Simulation summary

| Compound | Symmetry | System | Functional | Result |
|---|---|---|---|---|
| titanium tantalum carbide (Ti7TaC8) | Fm-3m | temperature: 600 K | r²SCAN | phonon frequency below which 50% of the heat is carried 118 1/cm; phonon frequency below which 90% of the heat is carried 548 1/cm |
| tantalum tungsten molybdenum sulfide (TaWMo2S8) | Cm | (100)-plane biaxial strain: -3.6% | GFN1-xTB (tight binding) | electronic DOS in a window of about ±0.4 eV centered on the Fermi energy 0.374 states/eV per atom; strain energy per atom 30.82 meV atom⁻¹; mean in-plane normal stress in the tension-positive convention -8.584 GPa |
| NaGe2N3 | Cmc21 | - | r²SCAN | ε_s 9.1 |
| barium lutetium bismuth oxide (Ba2LuBiO6) | R-3 | negative charge carriers (e⁻) | r2SCAN+SOC | maximum PF/τ at room temperature 7.0 ×10¹⁰ W/(m K² s); maximum PF/τ at 600 K 22 ×10¹⁰ W/(m K² s); maximum PF/τ at 900 K 39 ×10¹⁰ W/(m K² s) |
| intermetallic Ru3PtAl4 | R-3m | - | r²SCAN | E_form -0.91 eV atom⁻¹ |
| Tl2PaBr6 | P21/c | - | r2SCAN+rVV10 | energy above hull (E_hull) 0.0 meV atom⁻¹; E_coh per atom 3.68 eV atom⁻¹; theoretical density 5.94 g/cm^3; energy of formation including the spin-orbit interaction -1.361 eV atom⁻¹ |
| lanthanum rhodium germanide (La7Rh2Ge2) | Imm2 | - | r²SCAN | average volume of lanthanum atoms by Bader partitioning 26.3 Å^3; average volume of rhodium atoms by Bader partitioning 32.6 Å^3; average volume of germanium atoms by Bader partitioning 34.2 Å^3 |
| La3MgAlS7 | P63 | Si on Al's site, in the growth that favours it most | r2SCAN with HSE06 band edges | defect formation energy at mid-gap -0.12 eV |
| barium yttrium aluminum telluride (BaYAlTe4) | P21/m | - | r2SCAN+rVV10 | average net Bader charge per Ba atom 1.45 e; average net Bader charge per Y atom 1.89 e; average net Bader charge per Al atom 2.04 e; average net Bader charge per Te atom -1.34 e |
| P21/m vanadium pentoxide (001) on top of R-3m RbErS2 (0001) | - | - | r2SCAN+rVV10 | interfacial work of separation 0.679 J/m^2; shortest interatomic distance across the interface 2.76 Å; interfacial dipole energy 5.61 eV |
| BiNb3Te3 | P63/m | - | r2SCAN+rVV10 | reflectance at a wavelength of 450 nm 39 %; reflectance at a wavelength of 550 nm 41 %; reflectance at a wavelength of 633 nm 44 %; reflectance at a wavelength of 650 nm 45 % |
| GaLaOSe2 | P4/nmm | - | r²SCAN | orientationally averaged effective hole mass (harmonic average) 0.507 m₀ |
| intermetallic Hf4CuZn | P4/mmm | - | r²SCAN | V_zz(Cu) -3.95 ×10²¹ V/m²; (V_xx − V_yy)/V_zz at the Cu site 0.00; magnitude of C_Q(Cu) 21.0 MHz; maximum copper nuclear quadrupole resonance (NQR) frequency 10.5 MHz; V_zz(Zn) -1.66 ×10²¹ V/m²; (V_xx − V_yy)/V_zz at the Zn site 0.00 |
| rubidium lanthanum selenide (RbLaSe2) | R-3m | - | r2SCAN and r2SCAN+rVV10 | ε_s 11.3 |
| iron (110) deposited on molybdenum dioxide (100) (tugarinovite type) | - | - | r2SCAN+rVV10 | interfacial work of separation 2.49 J/m^2; interfacial work of adhesion (bounded above by 2γ of the metal) 2.49 J/m^2; equilibrium contact angle 97 °; interlayer distance at the interface 1.58 Å |
| Ca2Mg3Pd4 | Cmce | - | r²SCAN | V/N 19.7 Å^3/atom |